First-principles data

HSE06 gives a random solid solution of As2S2.25O0.75 [P21/c, No. 14] (remark: The cell didn't keep the structure that is given, since its atoms lie 0.36 Å (rms) from their sites, so its values are those of a distorted form) a calculated band gap with spin-orbit coupling of 2.99 eV.

r²SCAN with spin–orbit coupling gives n-type conduction in Ba2SrSeO6 [Fm-3m, No. 225] a highest power factor over relaxation time (300 K) of 8.7 ×10¹⁰ W/(m K² s), a highest power factor over relaxation time (600 K) of 26 ×10¹⁰ W/(m K² s) and a highest power factor over relaxation time (900 K) of 43 ×10¹⁰ W/(m K² s).